Simulation summary

r2SCAN+U+rVV10 gives triclinic RbHgFe2Br8 (P-1) a theoretical E_gap of 1.4 eV.